## Cd2Pb3S2Te3 (R3m), using the Cd2Hg3S2Te3 cell parameters
PBEsol results
softest optical mode frequency at q = 0 (negative if unstable): -28.26 cm^-1

## La2Mn12GaGe11 (Cm)
r²SCAN results
number of electrons in occupied 4s states per Ga atom: 1.3
occupied Ga 4s band centre relative to E_F: -6.10 eV
number of electrons in occupied 4p states per Ga atom: 2.3
occupied Ga 4p band centre relative to E_F: -3.04 eV
number of electrons in occupied 4s states per Ge atom: 1.5
occupied Ge 4s band centre relative to E_F: -8.89 eV

## CuAg5 (P4/mmm)
r²SCAN results
PDOS(E_F) of copper 3d orbitals per eV per atom of Cu: 0.079
PDOS(E_F) of silver 4d orbitals per eV per atom of Ag: 0.040

## Pb2MgReO6 (Fm-3m)
r²SCAN results
mean-field critical temperature: 323 K
Weiss temperature: 323 K
magnon bandwidth: 294 meV

## Ba2HfTiO6 (P4mm), hafnium-site vacancy (V_Hf), at the allowed chemical potentials that minimize its formation energy
r²SCAN with HSE06 band edges results
remark: further charges may be stable
E_f(q = +2, E_F = E_VBM): 4.28 eV
E_f(q = +1, E_F = E_VBM): 4.66 eV
E_f(q = 0, E_F = E_VBM): 5.65 eV
E_f(q = -1, E_F = E_VBM): 6.96 eV
E_f(q = -2, E_F = E_VBM): 8.66 eV
E_f(q = -4, E_F = E_VBM): 10.15 eV

## CaTiSb (P4/nmm)
r²SCAN results
Weiss temperature: -383 K

## ordered Mg0.5Cd0.5O (Cm), oxygen self-interstitial (O_i), at the allowed chemical potentials that minimize its formation energy
r²SCAN with HSE06 band edges results
E_f(q = +1, E_F = E_VBM): 1.69 eV
E_f(q = 0, E_F = E_VBM): 2.40 eV
E_f(q = -1, E_F = E_VBM): 5.06 eV
E_f(q = -2, E_F = E_VBM): 7.87 eV

## BiTeF (P63mc), biaxial ε_∥ = -1%, (0001) plane
AM05 results
remark: without LO-TO splitting
maximum zone-center phonon frequency (no LO-TO splitting): 217 cm^-1

## ZnGeO3 ilmenite, -2.25% (11-20) biaxial strain, out-of-plane dimension fixed
HSE06 results
theoretical E_gap: 4.74 eV

## CeInCl4 (C2/c)
r²SCAN+U shifted to the HSE06 gap results
n(0): 1.76
high-frequency dielectric constant: 3.09
refractive index n (λ = 589 nm): 1.79
long-wavelength Δn: 0.038
birefringence (λ = 589 nm): 0.042
Abbe number (ν_d): 34

## Si3As4 (P-43m), hole carriers
HSE06 + spin-orbit coupling results
S (600 K, doping 1e+18 cm⁻³): 704 μV/K
S (600 K, doping 1e+19 cm⁻³): 507 μV/K
S (600 K, doping 1e+20 cm⁻³): 310 μV/K
S (600 K, doping 1e+21 cm⁻³): 130 μV/K

## Sc3InO2 (Pmmn)
r²SCAN results
ratio of absorption cross-section to particle volume for a small sphere suspended in water at wavelengths of 400 to 700 nm: 17 μm²/μm³
ratio of absorption cross-section to particle volume for a small sphere suspended in water at wavelengths of 700 to 1350 nm: 5.0 μm²/μm³